Calculated properties

r2SCAN run on BaY5Zn6 (Cmmm) finished: energy above hull (E_hull) = 85 meV atom⁻¹, cohesive energy = 2.91 eV per atom, density of states at the Fermi level = 0.72 per eV per atom, γ_band = 20.5 mJ/(mol K²), D_calc = 5.59 g/cm3
r2SCAN run on ErNiC2 (Amm2) finished: energy above hull (E_hull) = 0.0 meV atom⁻¹, density of states at the Fermi level = 0.24 per eV per atom, γ_band = 2.32 mJ/(mol K²), D_calc = 8.86 g/cm3
r2SCAN run on Y12Ni6Pt (Im-3) finished: energy above hull (E_hull) = 55 meV atom⁻¹, cohesive energy = 4.72 eV per atom, density of states at the Fermi level = 0.94 per eV per atom, γ_band = 42.2 mJ/(mol K²), D_calc = 6.06 g/cm3, formation energy with SOC = -0.346 eV per atom
r2SCAN run on Gd2CuGa3 (P3m1) finished: energy above hull (E_hull) = 6 meV atom⁻¹, cohesive energy = 4.04 eV per atom, density of states at the Fermi level = 0.16 per eV per atom, γ_band = 2.22 mJ/(mol K²), D_calc = 8.05 g/cm3
r2SCAN run on V5MnFe6 (Cmmm) finished: energy above hull (E_hull) = 69 meV atom⁻¹, cohesive energy = 4.62 eV per atom, density of states at the Fermi level = 0.70 per eV per atom, γ_band = 19.7 mJ/(mol K²), D_calc = 7.11 g/cm3
r2SCAN run on Sc4As2PS (P2/m) finished: energy above hull (E_hull) = 8 meV atom⁻¹, cohesive energy = 5.31 eV per atom, density of states at the Fermi level = 0.23 per eV per atom, γ_band = 4.24 mJ/(mol K²), D_calc = 4.21 g/cm3
r2SCAN+rVV10 run on Sr2Pd4SnBi3 (P-4m2) finished: energy above hull (E_hull) = 39 meV atom⁻¹, cohesive energy = 3.93 eV per atom, density of states at the Fermi level = 0.49 per eV per atom, γ_band = 11.7 mJ/(mol K²), D_calc = 9.12 g/cm3, formation energy with SOC = -0.617 eV per atom
r2SCAN run on SrPtGa (Pnma) finished: energy above hull (E_hull) = 50 meV atom⁻¹, cohesive energy = 4.31 eV per atom, density of states at the Fermi level = 0.77 per eV per atom, γ_band = 5.43 mJ/(mol K²), D_calc = 8.92 g/cm3, formation energy with SOC = -0.844 eV per atom
r2SCAN run on Y7IrS5 (Cmc21) finished: energy above hull (E_hull) = 2 meV atom⁻¹, cohesive energy = 5.82 eV per atom, density of states at the Fermi level = 0.38 per eV per atom, γ_band = 11.6 mJ/(mol K²), D_calc = 5.52 g/cm3, formation energy with SOC = -1.918 eV per atom
r2SCAN+rVV10 run on Y10Sb3Te3 (P-62m) finished: energy above hull (E_hull) = 39 meV atom⁻¹, cohesive energy = 4.83 eV per atom, density of states at the Fermi level = 0.47 per eV per atom, γ_band = 17.6 mJ/(mol K²), D_calc = 6.26 g/cm3, formation energy with SOC = -1.122 eV per atom
r2SCAN run on Rh2PtBi4 (Fdd2) finished: energy above hull (E_hull) = 46 meV atom⁻¹, cohesive energy = 3.85 eV per atom, density of states at the Fermi level = 0.67 per eV per atom, γ_band = 10.99 mJ/(mol K²), D_calc = 12.34 g/cm3, formation energy with SOC = -0.107 eV per atom
r2SCAN run on Hf2Pd3In (Cmmm) finished: energy above hull (E_hull) = 99 meV atom⁻¹, cohesive energy = 5.21 eV per atom, density of states at the Fermi level = 0.42 per eV per atom, γ_band = 6.00 mJ/(mol K²), D_calc = 12.08 g/cm3, formation energy with SOC = -0.641 eV per atom